Computed values

## Al3CuY2 in Cm
vdW-DF3-opt2 results
conventional cell volume: 239.6 Å³
number of formula units Z: 2
volume per atom: 19.96 Å³

## CaF2-type cobalt disilicide
PET-OMat-S (machine-learned potential) results
conventional cell volume (12 atoms): 153.7 Å³

## ThCaI6 in C2/m
PET-MAD-S 1.6+D3(BJ) (machine-learned potential) results
conventional cell volume: 717.3 Å³
number of atoms in the cell: 16

## CaMgTl2 in Fm-3m
r2SCAN results
conventional cell volume: 413.9 Å³
number of formula units Z: 4